Calculated properties

gamma-Y2Si2O7 (space group P21/c), interstitial O by r²SCAN with HSE06 band edges → (1+/2+) defect level above the top of the valence band 0.80 eV, (1+/2+) defect level below the bottom of the conduction band 5.92 eV, (0/1+) defect level above the top of the valence band 0.93 eV, (0/1+) defect level below the bottom of the conduction band 5.80 eV, (2−/0) defect level above the top of the valence band 2.85 eV, (2−/0) defect level below the bottom of the conduction band 3.88 eV
amorphous Si$_{42.86}$N$_{57.14}$, Mn incorporated on the Si site, mean of the individual site values by r²SCAN (remark: the same calculation in HSE06 failed its lab check in oxides; a learned potential made the glass) → (0/1+) defect level above the top of the valence band -0.01 eV, (1−/0) defect level above the top of the valence band 0.89 eV, (2−/1−) defect level above the top of the valence band 2.09 eV
Ag$_{2}$Zr(SeO$_{3}$)$_{2}$F$_{2}$ (space group Cmce, No. 64), Zr-on-Ag antisite defect, 8d site (0.22, 0, 0) by HSE (remark: further charges may be stable) → (1+/3+) defect level above the top of the valence band 1.45 eV, (1+/3+) defect level below the bottom of the conduction band 2.30 eV
Cu3N (space group Pm-3m), O on N's site by DD-RSH-CAM → (0/1+) defect level above the top of the valence band 1.26 eV, (0/1+) defect level below the bottom of the conduction band 0.02 eV
1T-TiS$_{2}$, N incorporated on the S sublattice by r²SCAN+rVV10 with HSE06 band edges → (1−/0) defect level above the top of the valence band 0.00 eV, (1−/0) defect level below the bottom of the conduction band 0.62 eV
orthorhombic Lu$_{2}$Mo$_{3}$O$_{12}$, interstitial Mo by r²SCAN with HSE06 band edges → (1+/2+) defect level above the top of the valence band 3.59 eV, (1+/2+) defect level below the bottom of the conduction band 1.89 eV, (0/1+) defect level above the top of the valence band 4.76 eV, (0/1+) defect level below the bottom of the conduction band 0.72 eV
CaZrV$_{2}$O$_{8}$ (space group I$\bar{4}$m2, No. 119), Al incorporated on the Zr sublattice by HSE → (1−/0) defect level above the top of the valence band 1.02 eV, (1−/0) defect level below the bottom of the conduction band 2.96 eV
Sr$_{4}$AlNbO$_{8}$ (space group P2$_{1}$/c, No. 14), W incorporated on the Nb sublattice by HSE → (0/1+) defect level above the top of the valence band 3.62 eV, (0/1+) defect level below the bottom of the conduction band 0.98 eV, (1−/0) defect level above the top of the valence band 4.40 eV